First-principles data

GGA-PBEsol gives the Zr2VN2(001) surface [C2/m] (11.0 Å film) (remark: doubtful: differences from other cells or methods may come from unequal k-meshes, smearings or other settings) a largest on-site spin moment of 0.945 μ_B. EV93 gives Sr3NiN2O [P4/mmm] a largest on-site spin moment of 1.016 μ_B. HSEsol predicts that W2TiVO8 [Pmm2] has a largest on-site spin moment of 1.992 μ_B. PBEsol+SOC predicts that MnGeF4 [R-3m] has a largest on-site spin moment of 4.583 μ_B and a largest orbital moment magnitude on any atom of 0.000 μ_B. HSE06 hybrid DFT gives KCdCrBr6 [P312] a largest on-site spin moment of 3.057 μ_B. r2SCAN meta-GGA gives Ni2GeO4 [Fd-3m] (+3% uniaxial strain along [110], other dimensions held) a largest on-site spin moment of 1.666 μ_B, a strain energy of 8.285 meV per atom and a uniaxial normal stress (compression negative) of 9.269 GPa. Experiment gives unstrained Ni2GeO4 (cubic, Fd-3m) an ordered moment of 2.2 μB (for Ni, 4.2 K). GGA-PBEsol predicts that Cr2InTaO6 [R3] (remark: doubtful: differences from other cells or methods may come from unequal k-meshes, smearings or other settings) has a largest on-site spin moment of 3.073 μ_B. PBEsol+SOC predicts that CrHfF6 [I4/mmm] (spins alternating (110) planes) has a largest on-site spin moment of 3.714 μ_B. PBEsol0 gives K6Fe2O5 [Cm] (+1.6% uniaxial strain along [001]) (remark: doubtful: the result may owe much to the strain of another method's geometry) a largest on-site spin moment of 3.570 μ_B. PBEsol+U predicts that the PrTeCl(100) surface [P4/nmm] (4.4 Å film) has a largest on-site spin moment of 1.933 μ_B. HISS gives Co substituting for Pt (5-fold site) in GdPt2Si2 [P4/nmm] (25% Co) a largest on-site spin moment of 7.121 μ_B. vdW-DF-cx predicts that rhombohedral BiFeO3 [R3c] has a largest on-site spin moment of 3.701 μ_B. In the lab, BiFeO3 (R3c) shows an ordered moment of 3.8 μB (for Fe, approximate). HISS gives the (100) surface of Cs2NiCl5 [I4mm] (7.2 Å film) a largest on-site spin moment of 1.079 μ_B. AM05 gives CaCuCl4 [I4/mcm] (remark: doubtful: the smearing may have much effect on the result) a largest on-site spin moment of 0.001 μ_B. r2SCAN meta-GGA predicts that Eu2Zn7Al [P-4m2] (-1% uniaxial strain along [110]) has a largest on-site spin moment of 6.830 μ_B, a strain energy of 0.374 meV per atom and a uniaxial normal stress (compression negative) of -0.615 GPa. HSE12 gives Sc3VO4Cl4 [Fmm2] a largest on-site spin moment of 1.665 μ_B.